First-principles data

Mg2Au2Ga (space group Fdd2) by DFT-LDA => unit cell volume (40 atoms) 703.6 Å³, volume per atom 17.59 Å³
Ag2PbSnTe4 (space group I-4) by DFT (PBEsol) => unit cell volume 569.0 Å³, number of formula units Z 2